* Ca₉In₄H (space group I4/m): r²SCAN conventional cell volume 838.6 Å³, number of atoms in the cell 28, volume per atom 29.95 Å³
* Ag₂PbCu₂Pd₂O₈ (space group Fmmm): r²SCAN unit cell volume (Z = 4) 885.0 Å³
* Sr₃Ti₂PbO₉ (space group P-3m1): GGA-PBEsol cell volume 192.6 Å³, number of formula units Z 1
* AgIn₈ (space group I4/mmm): PET-MAD-S 1.6 (machine-learned potential) unit cell volume 443.9 Å³, number of formula units Z 2
* Sb₄TeSe₃Br₄ (space group P3m1): r2SCAN+D3(BJ) volume of the unit cell 371.3 Å³, number of formula units Z 1
* Li2BeCl4 (space group I-42m): HSEsol cell volume V 297.8 Å³, number of formula units Z 2
* MgBeSn₂P₄ (space group I-4): B3LYP cell volume (16 atoms) 367.7 Å³
* Zr₈Sn₃Ge (space group P422): HSE06 unit-cell volume 264.6 Å³, number of formula units Z 1
* ThOSe (space group P4/nmm): r2SCAN+D4 cell volume 114.3 Å³, number of atoms in the cell 6, volume per atom 19.05 Å³
* Rb₂ZrF₆ (space group P-3m1): LDA cell volume (Z = 1) 140.8 Å³
* Mg₂Zn₄S₃Te₃ (space group P3m1): GGA-PBEsol unit cell volume (12 atoms) 297.2 Å³
* Cd₃SbClI₂ (space group Pm): MACE-MPA-0 (machine-learned potential) conventional cell volume (7 atoms) 283.8 Å³, volume per atom 40.54 Å³